First-principles data

crystal, space group, theory, volume [Å³/atom]
NaScTe2, "P63/mmc, #194", PET-OMAD-S (machine-learned potential), 28.4
Sc6TcBi2, "P-62m, #189", r²SCAN, 23.4